Computed values

Zn₄PdSc₅ (#123) | r²SCAN | density 5.367 g/cm³ | mean distance to the nearest neighbour 2.870 Å | lattice constant a 3.329 Å | lattice constant c 16.55 Å | mean distance from the Zn site to its 12 nearest neighbours 3.029 Å
AlTiAg₂ (#10) | r²SCAN | density 7.21 g/cm³ | energy above competing phases 54 meV/atom | cohesive energy 3.67 eV/atom | states at Fermi level 0.42 per eV per atom
AlWV₆ (#38) | r²SCAN | density 7.79 g/cm³
amorphous Sn50Si30W20 oxide | r2SCAN+rVV10 (remark: a learned potential made the glass) | density 5.05 g/cm³
MoCuTeO₆ (#113) | r2SCAN+rVV10 | density 5.51 g/cm³
Tb6CoTe2 (Pmc21) | r2SCAN+rVV10 | density 8.92 g/cm³
Nb2Cu (Fmmm) | r²SCAN | density 8.67 g/cm³ | energy above competing phases 42 meV/atom | cohesive energy 5.55 eV/atom | states at Fermi level 0.78 per eV per atom
zinc-blende InP (F-43m), -1.5% biaxial strain in the (110) plane | r²SCAN | density 4.796 g/cm³ | mean distance to the nearest neighbour 2.534 Å | shortest distance from P to its first shell of neighbours 2.534 Å | longest distance from P to its first shell of neighbours 2.548 Å | strain normal to the (110) plane 1.078 %; vs experimental value: unstrained InP (F-43m): density 4.787 g/cm³ (300 K)